Computed values

LiSn2Se3 in Cmcm, orthorhombic by r2SCAN+rVV10 => unit-cell volume (24 atoms) 572.4 Å³
InWO3 in Pn-3, cubic by r2SCAN => unit-cell volume (60 atoms) 865.8 Å³, volume per atom 14.43 Å³
CaCdGa3 in I-4m2 by HSE12 => unit-cell volume 212.2 Å³, number of formula units Z 2, volume per atom 21.22 Å³
ZnHfN2 in P3m1, trigonal by rMS-RPBEl => unit-cell volume (4 atoms) 48.64 Å³, volume per atom 12.16 Å³
CrIr3 in P6_3/mmc, hexagonal by r2SCAN+rVV10 => unit-cell volume (8 atoms) 108.4 Å³
wurtzite BP by PBEsol => unit-cell volume 46.29 Å³, number of atoms in the cell 4
Sc4C2As in R-3m by r2SCAN => unit-cell volume (hexagonal axes, 21 atoms) 359.3 Å³
KNbO3 in Amm2 by LDA => unit-cell volume 124.7 Å³, number of formula units Z 2
BaPtZnGe2 in I-4m2, tetragonal by PET-OMAD-S (machine-learned potential) => unit-cell volume (Z = 2) 207.9 Å³
AgInSe2 in P3m1, trigonal by r2SCAN+rVV10 => unit-cell volume 97.24 Å³, number of atoms in the cell 4, volume per atom 24.31 Å³
L10 PtZn by r2SCAN+rVV10 => unit-cell volume 27.94 Å³, number of atoms in the cell 2, volume per atom 13.97 Å³
Ta4GeC2As in P-6m2, hexagonal by r2SCAN => unit-cell volume 113.4 Å³, number of formula units Z 1, volume per atom 14.17 Å³
BaY3Pd in Pm-3m by TPSS => unit-cell volume (Z = 1) 174.8 Å³
CdMnSSe in R3m, rhombohedral by AM05 (remark: not the ground state) => unit-cell volume (hexagonal axes) 233.4 Å³, number of atoms in the cell 12, volume per atom 19.45 Å³
In3Al2As3Sb2 in R3m, rhombohedral by HSE06 => unit-cell volume (hexagonal axes) 862.5 Å³, number of formula units Z 3, volume per atom 28.75 Å³
NdFe4Al8 in I4/mmm, tetragonal by PBE => unit-cell volume (Z = 2) 388.2 Å³, volume per atom 14.93 Å³